{"formula": "(101̄1) Co4 Rh1 surface", "sg": "R3̄m", "case": "6.6-Å-thick slab", "xc": "optB88-vdW", "work function [eV]": 4.4}
{"formula": "(210) Cr2 P1 surface", "sg": "Pnma", "xc": "PBEsol", "work function [eV]": 4.7}
{"formula": "(101̄1) O6 Ru1 Sr3 surface", "sg": "R3̄", "case": "top layer SrO, then O", "xc": "r2SCAN", "work function [eV]": 3.6}
{"formula": "(131) Al3 Hf1 Ni1 Rh2 Zr2 surface", "sg": "Amm2", "case": "top layer NiAl, then Zr", "xc": "r2SCAN", "work function [eV]": 4.3}